r2SCAN+rVV10 predicts that SbSOF9 in Pnma has a magnetic moment of 0.00 μB per atom.